Calculated properties

According to DFT-PBEsol, rock-salt LuN has a mean linear thermal expansion coefficient at 300 K of 8.078 10⁻⁶/K, a mean Grüneisen parameter at 300 K of 1.711, a heat capacity at constant pressure at 300 K of 41.72 J/(mol K) and an entropy at 298.15 K of 46.62 J/(mol K).
According to DFT-PBEsol, B3PN2 [Imm2] has a mean linear thermal expansion coefficient at 300 K of 2.728 10⁻⁶/K, a mean Grüneisen parameter at 300 K of 0.888, a heat capacity at constant pressure at 300 K of 69.06 J/(mol K) and an entropy at 298.15 K of 36.492 J/(mol K).